Computed values

CrMoTe<sub>4</sub> [#1]
functional: r2SCAN+rVV10
exfoliation energy: 22.2 meV/Å²
E<sub>exf</sub> per atom: 89 meV atom⁻¹
single-layer electronic density of states at the Fermi energy: 0.22 per eV per atom
work function of the layer: 5.10 eV
single-layer total magnetization: 0.05 μB per formula unit

Ag2ThBr8 [C2/m]
functional: r2SCAN+rVV10
exfoliation energy: 9.8 meV/Å²
E<sub>exf</sub> per atom: 62 meV atom⁻¹
single-layer ionization energy (IE): 6.93 eV
electron affinity of the monolayer: 5.06 eV